First-principles data

1. 2H-molybdenum disulphide in P6_3/mmc, Fe_i defect: r2SCAN+rVV10 with HSE06 band edges ZPL energy for hole capture by the 0 charge state 0.84 eV, Franck–Condon relaxation energy on hole trapping by the 0 charge state 0.16 eV, ⟨ħω⟩ (h⁺ capture, initial q = 0) 42 meV, lower bound on the Huang–Rhys factor S for hole capture in charge state 0 3.8, classical barrier ΔEb for non-radiative hole capture in the 0 charge state 0.72 eV, Eem (radiative h⁺ capture, initial charge 0) 0.68 eV